Calculated properties

Calculations on Cd$_{8}$Te$_{7}$S [F-43m] with HSE yield a calculated SOC-corrected band gap of 1.01 eV.

Calculations on a random solid solution of Sc$_{2}$Ge$_{1.3}$Si$_{0.7}$O$_{7}$ [C2/m] with HSE yield a calculated SOC-corrected band gap of 6.46 eV, a calculated minimum direct band gap of 6.61 eV and a calculated band gap bowing parameter of 0.07 eV.

With HSE, we obtain for Cu$_{6}$SnWS$_{8}$ (copper tin tungsten sulfide) [P-4m2] a calculated SOC-corrected band gap of 0.73 eV, a density of 5.06 g/cc and a decomposition energy (negative if stable) of 77 meV/atom. Experimentally, Cu6SnWS8 (kiddcreekite, F-43m) has a density of 4.88 g/cm³.

Calculations on CsAgPb2F8 [P2/m] with r²SCAN yield a calculated SOC-corrected band gap of 0.00 eV.

With HSE, we obtain for Tl2Zr3S6 [C2/m] a calculated SOC-corrected band gap of 0.00 eV.

With r²SCAN, we obtain for Mg3Pd2Sn [P4/mmm] a calculated SOC-corrected band gap of 0.00 eV.

Calculations on LiAg$_{7}$Al$_{8}$O$_{16}$ (lithium silver aluminum oxide) [P1] with r2SCANh yield a calculated SOC-corrected band gap of 2.25 eV, a density of 5.15 g/cc and a decomposition energy (negative if stable) of 74 meV/atom.

With r²SCAN, we obtain for SrCuSn$_{3}$ intermetallic [I4mm] a calculated SOC-corrected band gap of 0.00 eV.